DFT results

Task: estimate the HISS result for Ru3Ta2Sc (space group P4/mmm, No. 123).
Answer: density of electronic states g(E) within roughly 0.2 eV on either side of the Fermi level 0.292 states/eV per atom